Simulation summary

[r²SCAN] V-Ir-Pd compound V2IrPd5 (Amm2): volume = 14.3 Å³/atom
[r²SCAN] Ag2In2GeO6 (C2/m), at 600 K: lattice thermal conductivity along the a axis = 4.0 W m⁻¹ K⁻¹, κ_ph ∥ b = 3.5 W m⁻¹ K⁻¹, c-axis lattice thermal conductivity = 5.7 W m⁻¹ K⁻¹